Computed values

ramsdellite titania (space group No. 62)
functional: r2SCAN+rVV10
net magnetization: 0.00 μ_B/atom

Ba2GdNbO6 (space group I4/m)
functional: r2SCAN
Ba 5p orbital occupancy per atom: 5.9
band center ε_5p − E_VBM of occupied Ba states: -10.77 eV
Gd 5d orbital occupancy per atom: 1.3
band center ε_5d − E_VBM of occupied Gd states: -2.38 eV
Gd 4f orbital occupancy per atom: 7.1
band center ε_4f − E_VBM of occupied Gd states: -1.80 eV

Ti-Co-Ni compound Ti3Co2Ni (space group No. 123)
functional: r2SCAN
Ti 3d orbital occupancy per atom: 2.9
mean energy of the filled titanium 3d states measured from the Fermi level: -2.37 eV
Co 3d orbital occupancy per atom: 7.8
mean energy of the filled cobalt 3d states measured from the Fermi level: -2.72 eV
Ni 3d orbital occupancy per atom: 8.8
mean energy of the filled nickel 3d states measured from the Fermi level: -2.62 eV

Ca3CTe (space group P4/mbm)
functional: r2SCAN
theoretical E_gap: 0.00 eV

Ti2Se3 (space group R-3c)
functional: BLYP
density of states N(E) averaged over approximately E_F ± 0.2 eV: 0.767 states/eV per atom

SrMgSn2Cl8 (space group P2/m)
functional: r2SCAN+rVV10
effective mass of electrons: 0.81 m₀

RbCrN2 (rubidium chromium nitride) (space group No. 227)
functional: r2SCAN
volume per atom: 16.6 Å3/atom

MnNiP4 (manganese nickel phosphide) (space group No. 10)
functional: r2SCAN
⟨q_Bader⟩(Mn): 0.54 e
⟨q_Bader⟩(Ni): 0.22 e
⟨q_Bader⟩(P): -0.19 e